Computed values

Within PBEsol, NbTaK₂O₆ in Fm3̄m is found to have a cell volume V (40 atoms) of 507.8 Å³ and a volume per atom of 12.69 Å³.

Within PBEsol, RuZr₄ in P1̄ is found to have a cell volume V (5 atoms) of 99.66 Å³.

Within HSEsol, AlCaSr₂O₄F in P4/mbm is found to have a cell volume V of 467.3 Å³, a number of atoms in the cell of 36 and a volume per atom of 12.98 Å³.

Within r²SCAN, Bi₂CdBa₂ in Cmc2₁ is found to have a cell volume V (20 atoms) of 805.8 Å³.

Pb₃Y₅ in P6₃/mcm was studied in vdW-DF2, where its cell volume V equals 502.6 Å³ and its number of formula units Z equals 2.

Within LDA, Ga₂MgSeSTe₂ in P1 is found to have a cell volume V of 187.2 Å³ and a number of atoms in the cell of 7.

Within B3LYP, orthorhombic Co₂Si is found to have a cell volume V of 134.3 Å³ and a number of atoms in the cell of 12.

Within PBEsol, Rh₂CaSi₂ in I4/mmm is found to have a cell volume V (10 atoms) of 163.4 Å³.

SnAl₂Cd₃O₈ in Cm was studied in r²SCAN, where its cell volume V equals 343.0 Å³, its number of formula units Z equals 2 and its volume per atom equals 12.25 Å³.

Cu₂Sr₃Si₃ in Cmcm was studied in r²SCAN, where its cell volume V (32 atoms) equals 762.2 Å³.

CrBiPoO₆ in P3̄1c was studied in r²SCAN, where its cell volume V (18 atoms) equals 242.1 Å³.

Fe₂Mn in P3̄m1 was studied in MACE-MPA-0 (machine-learned potential), where its cell volume V (3 atoms) equals 33.23 Å³.

Within LDA, GaScO₃ in R3c is found to have a cell volume V (hexagonal axes, Z = 6) of 311.7 Å³ and a volume per atom of 10.39 Å³.

CdTb₂Te₄ in Fd3̄m was studied in r²SCAN, where its cell volume V equals 2007 Å³ and its number of atoms in the cell equals 56.

Al₆Ga₂Rh in P6̄2m was studied in HSE03+SOC, where its cell volume V (9 atoms) equals 147.8 Å³ and its volume per atom equals 16.42 Å³.

Within r²SCAN, Mg3VRh4 in P4/mmm is found to have a cell volume V of 114.1 Å³ and a number of atoms in the cell of 8.

Within r²SCAN, SnZr₂H in I4/mcm is found to have a cell volume V (Z = 4) of 281.0 Å³.

Within r²SCAN, CuIr₂B in Cmcm is found to have a cell volume V of 188.8 Å³ and a number of formula units Z of 4.

Within r²SCAN, WLaBaNaO₆ in Pnnn is found to have a cell volume V (Z = 4) of 603.6 Å³.

Mo₃Ta₂ in Fmmm was studied in r2SCAN+SOC, where its cell volume V equals 330.1 Å³ and its number of formula units Z equals 4.

Within MS1, Al3Se2 in R-3m is found to have a cell volume V (hexagonal axes) of 295.3 Å³ and a number of atoms in the cell of 15.

ZnRbSb in F4̄3m was studied in LDA, where its cell volume V equals 342.1 Å³ and its number of atoms in the cell equals 12.

AuNb₂TaC₂S in R3m was studied in PBEsol, where its cell volume V (hexagonal axes) equals 289.8 Å³ and its number of formula units Z equals 3.

ScAgGeO₄ in I4̄ was studied in HSE06, where its cell volume V equals 231.8 Å³ and its number of atoms in the cell equals 14.

Zn₄PtRh₂ in I4/mmm was studied in r²SCAN, where its cell volume V (Z = 2) equals 208.9 Å³.

AgPd₃Ca₂ in R3̄m was studied in r2SCAN+SOC, where its cell volume V (hexagonal axes, Z = 3) equals 349.7 Å³.

Ga₃NAs₂ in P3m1 was studied in r²SCAN, where its cell volume V (12 atoms) equals 225.1 Å³.

Within PET-OMAD-S (machine-learned potential), BiY₂SbO₈ in Cmmm is found to have a cell volume V (Z = 2) of 331.4 Å³.

Li₁₁Si₂B₃ in Cmmm was studied in PBE, where its cell volume V (32 atoms) equals 465.6 Å³.

Y2O2Te in I4/mmm was studied in PBE, where its cell volume V equals 194.1 Å³ and its number of atoms in the cell equals 10.

Within r²SCAN, PbNbS₂ in P6₃/mmc is found to have a cell volume V of 176.2 Å³ and a number of atoms in the cell of 8.

Within PET-OMat-S (machine-learned potential), zinc-blende HgTe is found to have a cell volume V (Z = 4) of 296.6 Å³.